Calculated properties

ZrCoGe₂ (P4/nmm)
functional: SCAN+rVV10
unit-cell volume: 125.3 Å³
number of atoms in the cell: 8

Mo₂RhCo (P4/mmm)
functional: SevenNet-l3i5 (machine-learned potential)
unit-cell volume (Z = 1): 55.37 Å³

Cs₂HgU₂Te₆ (C2/m)
functional: r²SCAN+rVV10
cell volume V (22 atoms): 949.1 Å³
volume per atom: 43.14 Å³

Cu₂Al₂SSe₃ (C2)
functional: DFT-LDA
unit cell volume: 321.6 Å³
number of formula units Z: 2
volume per atom: 20.10 Å³

IrPtGe₂ (Pmn2₁)
functional: r²SCAN
unit-cell volume (8 atoms): 127.4 Å³

Cu₃InTiSe₄ (P4̄3m)
functional: rMS-RPBEl
unit cell volume: 221.9 Å³
number of formula units Z: 1

AlGa₄ (P4/nbm)
functional: GGA-PBEsol
unit cell volume: 182.8 Å³
number of atoms in the cell: 10

Cd₆STe₅ (P3̄m1)
functional: MACE-MPA-0 (machine-learned potential)
cell volume: 331.2 Å³
number of formula units Z: 1

Y₂CdHg (P4/mmm)
functional: DFT-LDA
volume of the conventional unit cell: 95.70 Å³
number of formula units Z: 1

In5P2Sb3 (I-4m2)
functional: DFT-LDA
volume of the unit cell (20 atoms): 599.8 Å³

AuSnBi (I4mm)
functional: r²SCAN+rVV10
cell volume: 148.7 Å³
number of formula units Z: 2
volume per atom: 24.79 Å³

rock-salt HfN (Fm-3m)
functional: r²SCAN
unit cell volume: 92.48 Å³
number of formula units Z: 4

YNiGa₂Al₄ (P4/mmm)
functional: GGA-PBEsol
unit cell volume: 135.8 Å³
number of atoms in the cell: 8
volume per atom: 16.97 Å³

Li₂Mo₂O₅(SeO₃)₂ (Pmn2₁)
functional: PBE0
cell volume (204 atoms): 2699 Å³
volume per atom: 13.23 Å³

TaNbW₂Mo₈ (P1̄)
functional: HSE
unit-cell volume: 190.0 Å³
number of formula units Z: 1
volume per atom: 15.84 Å³

Cs2SeTeS (Cc)
functional: MACE-MPA-0 (machine-learned potential)
unit cell volume (Z = 4): 877.0 Å³
volume per atom: 43.85 Å³